Computed values

At the r2SCAN meta-GGA level, monoclinic GaPt2Pd8 (C2/m) shows a Pd 4d partial density of states at the Fermi level per eV per Pd atom of 1.21, a Pt 5d partial density of states at the Fermi level per eV per Pt atom of 1.65, a Ga 4s partial density of states at the Fermi level per eV per Ga atom of 0.085 and a Ga 4p partial density of states at the Fermi level per eV per Ga atom of 0.15.
At the r²SCAN+rVV10 level, In4As3Se (I-42m) shows an In 5s partial density of states at the Fermi level per eV per In atom of 0.17, an In 5p partial density of states at the Fermi level per eV per In atom of 0.15, an As 4s partial density of states at the Fermi level per eV per As atom of 0.070, an As 4p partial density of states at the Fermi level per eV per As atom of 0.13 and a Se 4p partial density of states at the Fermi level per eV per Se atom of 0.12.
According to r2SCAN meta-GGA, orthorhombic Co5Mn (Cmmm) has a Mn 3d partial density of states at the Fermi level per eV per Mn atom of 0.40 and a Co 3d partial density of states at the Fermi level per eV per Co atom of 0.60.
At the r2SCAN meta-GGA level, tetragonal Au2RhMn (I-4m2) shows a Mn 3d partial density of states at the Fermi level per eV per Mn atom of 0.28, a Rh 4d partial density of states at the Fermi level per eV per Rh atom of 1.09 and an Au 5d partial density of states at the Fermi level per eV per Au atom of 0.15.
At the r2SCAN meta-GGA level, orthorhombic SnGaLaGe (Pmmm) shows a La 5d partial density of states at the Fermi level per eV per La atom of 0.33, a La 4f partial density of states at the Fermi level per eV per La atom of 0.15, a Ga 4s partial density of states at the Fermi level per eV per Ga atom of 0.071, a Ga 4p partial density of states at the Fermi level per eV per Ga atom of 0.21, a Sn 5s partial density of states at the Fermi level per eV per Sn atom of 0.066 and a Sn 5p partial density of states at the Fermi level per eV per Sn atom of 0.33.
At the r2SCAN meta-GGA level, orthorhombic Sn3InY2 (Cmmm) shows an Y 4d partial density of states at the Fermi level per eV per Y atom of 0.49, an In 5s partial density of states at the Fermi level per eV per In atom of 0.048, an In 5p partial density of states at the Fermi level per eV per In atom of 0.37, a Sn 5s partial density of states at the Fermi level per eV per Sn atom of 0.051 and a Sn 5p partial density of states at the Fermi level per eV per Sn atom of 0.29.
At the r2SCAN meta-GGA level, La2Au3Zn (Fmmm) shows a La 5d partial density of states at the Fermi level per eV per La atom of 1.13, a La 4f partial density of states at the Fermi level per eV per La atom of 0.15, an Au 5d partial density of states at the Fermi level per eV per Au atom of 0.051 and a Zn 3d partial density of states at the Fermi level per eV per Zn atom of 0.006.
According to r2SCAN meta-GGA, antiperovskite AlNd3C has a Nd 5d partial density of states at the Fermi level per eV per Nd atom of 0.27, an Al 3p partial density of states at the Fermi level per eV per Al atom of 0.42 and a C 2p partial density of states at the Fermi level per eV per C atom of 0.41.
At the r2SCAN meta-GGA level, GdRuC2 (Cmcm) shows a Gd 5d partial density of states at the Fermi level per eV per Gd atom of 0.39, a Gd 4f partial density of states at the Fermi level per eV per Gd atom of 0.035, a Ru 4d partial density of states at the Fermi level per eV per Ru atom of 0.71 and a C 2p partial density of states at the Fermi level per eV per C atom of 0.26.
At the r2SCAN meta-GGA level, CaPd3Bi (Imma) shows a Ca 3d partial density of states at the Fermi level per eV per Ca atom of 0.14, a Pd 4d partial density of states at the Fermi level per eV per Pd atom of 0.23, a Bi 6s partial density of states at the Fermi level per eV per Bi atom of 0.056 and a Bi 6p partial density of states at the Fermi level per eV per Bi atom of 0.37.
According to r²SCAN+rVV10, BiMgAuTe3 (P21/m) has a Bi 6s partial density of states at the Fermi level per eV per Bi atom of 0.011, a Bi 6p partial density of states at the Fermi level per eV per Bi atom of 0.57, an Au 5d partial density of states at the Fermi level per eV per Au atom of 0.12, a Te 5s partial density of states at the Fermi level per eV per Te atom of 0.012 and a Te 5p partial density of states at the Fermi level per eV per Te atom of 0.21.
At the r2SCAN meta-GGA level, Ti5In6 (Immm) shows a Ti 3d partial density of states at the Fermi level per eV per Ti atom of 0.85, an In 5s partial density of states at the Fermi level per eV per In atom of 0.012 and an In 5p partial density of states at the Fermi level per eV per In atom of 0.14.
According to r²SCAN+rVV10, tetragonal Bi3InPd4Sr2 (P-4m2) has a Sr 4d partial density of states at the Fermi level per eV per Sr atom of 0.46, a Pd 4d partial density of states at the Fermi level per eV per Pd atom of 0.33, an In 5s partial density of states at the Fermi level per eV per In atom of 0.097, an In 5p partial density of states at the Fermi level per eV per In atom of 0.53, a Bi 6s partial density of states at the Fermi level per eV per Bi atom of 0.052 and a Bi 6p partial density of states at the Fermi level per eV per Bi atom of 0.58.
According to r²SCAN+U, rhombohedral SnCrNi2O6 (R3) has a Ni 3d partial density of states at the Fermi level per eV per Ni atom of 0.30, a Cr 3d partial density of states at the Fermi level per eV per Cr atom of 0.75, a Sn 5s partial density of states at the Fermi level per eV per Sn atom of 0.009, a Sn 5p partial density of states at the Fermi level per eV per Sn atom of 0.019 and an O 2p partial density of states at the Fermi level per eV per O atom of 0.33.
According to r²SCAN+rVV10, CsNp2Se6 (C2/m) has a Np 6d partial density of states at the Fermi level per eV per Np atom of 0.073, a Np 5f partial density of states at the Fermi level per eV per Np atom of 1.12 and a Se 4p partial density of states at the Fermi level per eV per Se atom of 0.12.
According to r²SCAN+rVV10, rhombohedral Sn2Ag4Se5 (R-3m) has an Ag 4d partial density of states at the Fermi level per eV per Ag atom of 0.25, a Sn 5s partial density of states at the Fermi level per eV per Sn atom of 0.27, a Sn 5p partial density of states at the Fermi level per eV per Sn atom of 0.071 and a Se 4p partial density of states at the Fermi level per eV per Se atom of 0.70.
According to r2SCAN meta-GGA, tetragonal Rh2Zr2La (I4/mmm) has a La 5d partial density of states at the Fermi level per eV per La atom of 0.83, a La 4f partial density of states at the Fermi level per eV per La atom of 0.063, a Zr 4d partial density of states at the Fermi level per eV per Zr atom of 0.77 and a Rh 4d partial density of states at the Fermi level per eV per Rh atom of 0.18.
According to r2SCAN meta-GGA, orthorhombic Ni5MgP3 (Cmcm) has a Ni 3d partial density of states at the Fermi level per eV per Ni atom of 0.46 and a P 3p partial density of states at the Fermi level per eV per P atom of 0.31.
At the r2SCAN meta-GGA level, cubic NiYNaH6 (F-43m) shows an Y 4d partial density of states at the Fermi level per eV per Y atom of 0.14, a Ni 3d partial density of states at the Fermi level per eV per Ni atom of 0.15 and a H 1s partial density of states at the Fermi level per eV per H atom of 0.020.
At the r2SCAN meta-GGA level, orthorhombic InZn5Sc6 (Immm) shows a Sc 3d partial density of states at the Fermi level per eV per Sc atom of 1.22, a Zn 3d partial density of states at the Fermi level per eV per Zn atom of 0.021, an In 5s partial density of states at the Fermi level per eV per In atom of 0.010 and an In 5p partial density of states at the Fermi level per eV per In atom of 0.20.
At the r2SCAN meta-GGA level, orthorhombic ordered Hf1.5Ti0.5N (Amm2) shows a Hf 5d partial density of states at the Fermi level per eV per Hf atom of 0.47, a Ti 3d partial density of states at the Fermi level per eV per Ti atom of 0.74 and a N 2p partial density of states at the Fermi level per eV per N atom of 0.085.
According to r2SCAN meta-GGA, Rh6BSb2 (C2/m) has a Rh 4d partial density of states at the Fermi level per eV per Rh atom of 0.99, a B 2p partial density of states at the Fermi level per eV per B atom of 0.011, a Sb 5s partial density of states at the Fermi level per eV per Sb atom of 0.046 and a Sb 5p partial density of states at the Fermi level per eV per Sb atom of 0.063.
According to r2SCAN meta-GGA, monoclinic Ga4Cr3 (C2/m) has a Cr 3d partial density of states at the Fermi level per eV per Cr atom of 0.53, a Ga 4s partial density of states at the Fermi level per eV per Ga atom of 0.066 and a Ga 4p partial density of states at the Fermi level per eV per Ga atom of 0.17.
According to r2SCAN meta-GGA, orthorhombic Mn3W13 (Amm2) has a W 5d partial density of states at the Fermi level per eV per W atom of 0.35 and a Mn 3d partial density of states at the Fermi level per eV per Mn atom of 0.53.
At the r2SCAN meta-GGA level, monoclinic Cu14Tl5Se10 (C2/m) shows a Tl 6s partial density of states at the Fermi level per eV per Tl atom of 0.018, a Tl 6p partial density of states at the Fermi level per eV per Tl atom of 0.045, a Cu 3d partial density of states at the Fermi level per eV per Cu atom of 0.22 and a Se 4p partial density of states at the Fermi level per eV per Se atom of 0.44.
At the r2SCAN meta-GGA level, cubic Ir2Si (Fm-3m) shows an Ir 5d partial density of states at the Fermi level per eV per Ir atom of 0.93 and a Si 3p partial density of states at the Fermi level per eV per Si atom of 0.22.
At the r2SCAN meta-GGA level, monoclinic Ga2Ni4Ca3 (C2/m) shows a Ca 3d partial density of states at the Fermi level per eV per Ca atom of 0.25, a Ni 3d partial density of states at the Fermi level per eV per Ni atom of 0.50, a Ga 4s partial density of states at the Fermi level per eV per Ga atom of 0.052 and a Ga 4p partial density of states at the Fermi level per eV per Ga atom of 0.66.
According to r2SCAN meta-GGA, tetragonal Al4FeY2Ge2 (I4/mmm) has an Y 4d partial density of states at the Fermi level per eV per Y atom of 0.55, a Fe 3d partial density of states at the Fermi level per eV per Fe atom of 0.72, an Al 3p partial density of states at the Fermi level per eV per Al atom of 0.20, a Ge 4s partial density of states at the Fermi level per eV per Ge atom of 0.008 and a Ge 4p partial density of states at the Fermi level per eV per Ge atom of 0.18.
According to r2SCAN meta-GGA, tetragonal AlGa5Sc (P4/mmm) has a Sc 3d partial density of states at the Fermi level per eV per Sc atom of 0.46, a Ga 4s partial density of states at the Fermi level per eV per Ga atom of 0.11, a Ga 4p partial density of states at the Fermi level per eV per Ga atom of 0.23 and an Al 3p partial density of states at the Fermi level per eV per Al atom of 0.091.
At the r2SCAN meta-GGA level, monoclinic Zn3Ni2Sc2 (C2/m) shows a Sc 3d partial density of states at the Fermi level per eV per Sc atom of 0.77, a Ni 3d partial density of states at the Fermi level per eV per Ni atom of 0.32 and a Zn 3d partial density of states at the Fermi level per eV per Zn atom of 0.013.
According to r2SCAN meta-GGA, orthorhombic CoNbP (Pnma) has a Nb 4d partial density of states at the Fermi level per eV per Nb atom of 0.62, a Co 3d partial density of states at the Fermi level per eV per Co atom of 0.56 and a P 3p partial density of states at the Fermi level per eV per P atom of 0.078.
At the r²SCAN+U level, Fe2InO4 (C2/m) shows a Fe 3d partial density of states at the Fermi level per eV per Fe atom of 0.35, an In 5s partial density of states at the Fermi level per eV per In atom of 0.010, an In 5p partial density of states at the Fermi level per eV per In atom of 0.001 and an O 2p partial density of states at the Fermi level per eV per O atom of 0.033.